Calculated properties

BiSe in Fm-3m; PET-MAD-S 1.6 (machine-learned potential); cell volume V (Z = 4) 230.8 Å³
WCrO3 in R-3c; DFT (r2SCAN); cell volume V (hexagonal axes, Z = 6) 338.2 Å³